Formula & Space group & Theory & Electronic contribution to the dielectric constant & Optical refractive index & Linear birefringence & Reflectance R (hν < E$_{g}$) & Electronic polarizability volume [Å³ per formula unit] \\
\hline
monoclinic strontium dysprosium niobium oxide Sr$_{2}$DyNbO$_{6}$ & P2$_{1}$/c & HSE06 & 4.02 & 2.01 & 0.009 & 0.112 & 16.9 \\